First-principles data

CdZnTe2(100) (P-4m2) [zincblende (110)]/InGaO3(10-12) (P63/mmc) heterojunction by r2SCAN+rVV10 with HSE06 band edges -> VBM of CdZnTe2 relative to InGaO3 3.02 eV, CBM of CdZnTe2 relative to InGaO3 1.25 eV
Fd-3m Ge(110) on F-43m AlAs(110) by r2SCAN+rVV10 -> VBM of Ge relative to AlAs 1.18 eV [observed: the interface of Ge with AlAs: valence band offset = 0.93 eV (Ge's edge is the higher, 300 K)]
P4/nmm SmSF(001) on P4/nmm LaSF(001) by r2SCAN+rVV10 with HSE06 band edges (remark: 4f levels left out) -> VBM of SmSF relative to LaSF 0.368 eV, CBM of SmSF relative to LaSF 0.0527 eV
InGaP2(100) (P-4m2) [zincblende (110)]/CdS(110) (F-43m) heterojunction by HSE06 hybrid DFT (remark: not checked against measurements) -> VBM of InGaP2 relative to CdS 1.00 eV, CBM of InGaP2 relative to CdS 0.69 eV
F-43m InSb(110) on I41/amd HfSiO4(101) by r2SCAN+rVV10 with HSE06 band edges -> VBM of InSb relative to HfSiO4 3.23 eV, CBM of InSb relative to HfSiO4 -3.97 eV
CaZrO3(100) (Pnma)/BiFeO3(11-20) (R3c) heterojunction by r2SCAN+rVV10 with HSE06 band edges -> VBM of CaZrO3 relative to BiFeO3 -1.08 eV, CBM of CaZrO3 relative to BiFeO3 1.18 eV
MoS2(0001) (R3m)/CaPtO3(010) (Cmcm) heterojunction by r2SCAN+rVV10 with HSE06 band edges -> VBM of MoS2 relative to CaPtO3 -0.07 eV, CBM of MoS2 relative to CaPtO3 -1.77 eV
Ia-3 La2O3(110) on P-3m1 BaMg2Bi2(10-11) by r2SCAN+rVV10 with HSE06 band edges -> VBM of La2O3 relative to BaMg2Bi2 -3.81 eV, CBM of La2O3 relative to BaMg2Bi2 0.53 eV
BaHBr(001) (P4/nmm)/Te(10-10) (P3121) heterojunction by r2SCAN+rVV10 with HSE06 band edges -> VBM of BaHBr relative to Te -1.32 eV, CBM of BaHBr relative to Te 2.35 eV
PbSe(111) (Fm-3m)/Fe2O3(0001) (R-3c) heterojunction by r2SCAN+rVV10 with HSE06 band edges -> VBM of PbSe relative to Fe2O3 2.55 eV
Si(111) (Fd-3m)/BaF2(111) (Fm-3m) heterojunction by r2SCAN+rVV10 with HSE06 band edges -> VBM of Si relative to BaF2 6.31 eV, CBM of Si relative to BaF2 -1.41 eV
RbHoS2(0001) (R-3m)/MoTe2(0001) (P63/mmc) heterojunction by r2SCAN+rVV10 with HSE06 band edges (remark: 4f levels left out) -> VBM of RbHoS2 relative to MoTe2 0.722 eV, CBM of RbHoS2 relative to MoTe2 2.67 eV